Simulation summary

Within r2SCAN, Sr3Al2WO9 (space group P-3m1) is found to have a rms displacement at 298 K (O, c) of 0.077 Å and a rms displacement at 298 K (O, perpendicular to c) of 0.076 Å.
Within r2SCAN+rVV10 shifted to the HSE06 gap, AgAlLa₂Te₅ (space group Cmc2₁) is found to have a calculated onset above band gap of 0.18 eV, an onset of direct absorption at 10 per μm of 2.28 eV, a direct absorption at 589 nm of 8.5 per μm and an efficiency of an ideal solar cell 0.5 μm thick by direct absorption of 27.9 %.
LiPRh (space group P4/nmm) was studied in r2SCAN, where its wavelength (dip in reflectance) equals 720 nm and its reflectance (dip in reflectance) equals 26 %.
Within r2SCAN+rVV10 with HSE06 band edges, Pt(001) on TiO2-ended SrTiO3(001) (cubic perovskite structure) is found to have an electron barrier of 0.91 eV.
Ru₂SiV (space group P4₂/mmc) was studied in optB88-vdW, where its net moment equals 0.11 μB per atom.
A dilute solid solution of lanthanum in distrontium rhodate (Sr₂RhO₄) (space group I4/mmm) was studied in r2SCAN (remark: it replaces Sr), where its heat of solution at saturation equals 0.01 eV and its change of volume equals 2.1 Å³ per solute atom.
Within r2SCAN, BeMg₂Se₂Te (space group P3m1) is found to have a bulk modulus of 53 GPa.
CdHgSe₂ (space group P4/mmm) was studied in HSE06, where its volume equals 23.3 Å³ per atom.